Within GGA-PBE, Fe5B2Sn (I4/mcm) (remark: another spin order may be lower) is found to have a total magnetic moment of 8.87 μB/formula unit.

PH2Cl2 (R3m) was studied in r2SCAN+D4, where its net magnetic moment equals 0.00 μB/formula unit.

Within r²SCAN, ThTaN3 (R3m) is found to have a total magnetization of 0.00 μB per formula unit.

κ-Fe3AlC (Pm-3m) was studied in GGA-PBEsol (remark: doubtful), where its magnetic moment equals 1.54 μB per formula unit.

ScMoFe4 (F-43m) was studied in r²SCAN (remark: doubtful), where its total magnetic moment equals 8.32 μB/formula unit.

Sc3ZrZn8 (P3m1) was studied in r²SCAN, where its net moment per formula unit equals 2.28 μB.

NbVF6 (I4/mmm) was studied in v2-sregTM, where its magnetic moment equals 0.00 μB/formula unit.

Within r²SCAN, Fr2RbRuF6 (Fm-3m) is found to have a total magnetic moment of 1.0 μB/formula unit.